{"formula": "PbZrO4", "sg": "I41/a, no. 88", "xc": "r²SCAN", "electron DOS effective mass [m₀]": 0.43, "effective conduction band density of states (300 K) [cm⁻³]": 7.1e+18, "gap to the next-higher conduction band [eV]": 1.29, "effective mass of holes [m₀]": 4.0, "hole DOS effective mass [m₀]": 4.5, "effective density of states at the valence band edge at 300 K [cm⁻³]": 2.4e+20}